Computed values

Crystal; Symmetry; Method; Result
Cd2Y; Fd-3m; MACE-MPA-0 (machine-learned potential); "unit-cell volume (24 atoms) 598.4 Å³; volume per atom 24.93 Å³"
Ti2Ni3Cu; P-3m1; DFT-PBEsol; "volume of the unit cell 73.33 Å³; number of formula units Z 1"
As2 Ba3 H3 Mg3 Sb1; No. 146; HSEsol; "conventional cell volume (hexagonal axes) 815.2 Å³; number of formula units Z 3; volume per atom 22.64 Å³"
Ga1 In4 Sb5; No. 160; vdW-DF; "unit cell volume (hexagonal axes) 1132 Å³; number of atoms in the cell 30"